Computed values

LaBN<sub>2</sub> (space group P-1), at 300 K; r²SCAN; 100 × F<sub>cubic</sub>/F<sub>harmonic</sub> at classical thermal displacements 12; percentage contribution of four-phonon processes to the scattering of heat-carrying phonons 5; percentage of lattice thermal conductivity from wave-like tunnelling 6
MgBe<sub>2</sub>S<sub>3</sub> (space group Cc), at 600 K; r²SCAN; 100 × F<sub>cubic</sub>/F<sub>harmonic</sub> at classical thermal displacements 24; percentage contribution of four-phonon processes to the scattering of heat-carrying phonons 9; percentage of lattice thermal conductivity from wave-like tunnelling 5
KCeSiS4 (space group P21), at 600 K; r2SCAN+rVV10; 100 × F<sub>cubic</sub>/F<sub>harmonic</sub> at classical thermal displacements 26; percentage contribution of four-phonon processes to the scattering of heat-carrying phonons 16; percentage of lattice thermal conductivity from wave-like tunnelling 35
La3MnFeS7 (space group P63), at 300 K; r²SCAN; 100 × F<sub>cubic</sub>/F<sub>harmonic</sub> at classical thermal displacements 19; percentage contribution of four-phonon processes to the scattering of heat-carrying phonons 6; percentage of lattice thermal conductivity from wave-like tunnelling 15